Calculated properties

Compound  Space group  Case  Functional  Remark  Result
SrNiTi(PO4)3  R3, No. 146  -  r2SCAN+U  has imaginary modes  phonon ω_min (imaginary modes negative) -24 cm-1
film of LaMg2(100) on SiS2(010)  -  -  r2SCAN+rVV10  this method failed a lab check: work of separation  separation work 0.485 J/m²
amorphous Sb9Se91  -  -  r2SCAN+rVV10  a learned potential made the glass  average Born dynamical charge of antimony 2.54 e; average Born dynamical charge of selenium -0.25 e
PtAsS  P213  on the lattice of PtSbS  r2SCAN  -  average distance from each atom to its closest neighbor 2.422 Å; mean distance between the arsenic site and the 4 closest atoms 2.516 Å